First-principles data

Task: estimate the r2SCAN result for Tm2Ni3Si5 (space group Ibam).
Answer: real part ε1 of the complex permittivity for 633 nm light 3.9 and Im(ε) at 633 nm 17